r²SCAN+U predicts that Cs3Co2O5 (Pm) has a conventional cell volume of 432.0 Å³ and a number of formula units Z of 2. DFT-r2SCAN gives Nb8Ag5O24 (P1) a conventional cell volume (Z = 1) of 468.4 Å³ and a volume per atom of 12.66 Å³. DFT-PBE gives EuKGeS4 (P21) a conventional cell volume (14 atoms) of 382.9 Å³. r²SCAN+U predicts that CeBaO2Cl (P4mm) has a conventional cell volume of 125.9 Å³ and a number of formula units Z of 1. DFT-r2SCAN gives Li2VO2F (lithium vanadium oxyfluoride) (C2/m) a conventional cell volume of 198.6 Å³ and a number of atoms in the cell of 24. DFT-PBEsol gives Zn2CdTe3 (Imm2) a conventional cell volume (12 atoms) of 358.1 Å³ and a volume per atom of 29.84 Å³. DFT-HSE06 predicts that Cu2CdSiS4 (I-42m) has a conventional cell volume of 311.0 Å³ and a number of formula units Z of 2. r²SCAN+rVV10 gives TlGeTe3 (P-31m) a conventional cell volume (Z = 2) of 320.5 Å³ and a volume per atom of 32.05 Å³. DFT-PBE gives YB12 (yttrium dodecaboride) (Fm-3m) a conventional cell volume (52 atoms) of 420.3 Å³. DFT-r2SCAN predicts that ZrTa2B4Bi2 (Immm) has a conventional cell volume of 282.2 Å³ and a number of atoms in the cell of 18. r²SCAN+U+rVV10 predicts that FeBr2F2 (Cmmm) has a conventional cell volume of 199.5 Å³ and a number of atoms in the cell of 10. PET-OMat-S (machine-learned potential) predicts that MgAg2GeSe3Te (Cm) has a conventional cell volume (16 atoms) of 449.9 Å³.